First-principles data

formula  symmetry  functional  remark  N(E) within ~0.2 eV of EF [states/eV per atom]
SnPt2S2Se4  C2/m, #12  LDA  doubtful: it relaxed to a cell whose proportions differ from the given one's by over 8%  0.115